DFT results

r2SCAN run on skutterudite CePt₄Ge₁₂ finished: nearest-neighbour Pt–Ge distance = 2.50 Å, nearest-neighbour Ce–Ge distance = 3.33 Å
r²SCAN+rVV10 run on C₃H₉AsN₆O₄ (P1̄) finished: nearest-neighbour H–N distance = 1.01 Å, nearest-neighbour H–O distance = 1.01 Å, nearest-neighbour C–N distance = 1.32 Å, nearest-neighbour As–O distance = 1.66 Å
r²SCAN+rVV10 run on YAsS₄ (P1̄) finished: nearest-neighbour As–S distance = 2.13 Å, nearest-neighbour Y–S distance = 2.73 Å
r2SCAN run on La₄FeIn (Immm) finished: distance between nearest iron atoms = 2.32 Å, nearest-neighbour La–Fe distance = 2.80 Å, distance between nearest lanthanum atoms = 3.30 Å, nearest-neighbour La–In distance = 3.53 Å
r²SCAN+rVV10 run on CsK₃Tl₂Cl₆ (C2/m) finished: nearest-neighbour K–Cl distance = 3.05 Å, nearest-neighbour Tl–Cl distance = 3.17 Å, nearest-neighbour Cs–Cl distance = 3.35 Å
r2SCAN run on Sc₂PdGa (P4/mmm) finished: nearest-neighbour Sc–Ga distance = 2.88 Å, nearest-neighbour Sc–Pd distance = 2.88 Å
r2SCAN run on Ag₅(PO₄)Se (P4/nmm) finished: nearest-neighbour P–O distance = 1.55 Å, nearest-neighbour Ag–O distance = 2.36 Å, nearest-neighbour Ag–Se distance = 2.58 Å
r2SCAN run on Hf3NbGa2 (Cmmm) finished: nearest-neighbour Hf–Ga distance = 2.82 Å, nearest-neighbour Hf–Nb distance = 2.87 Å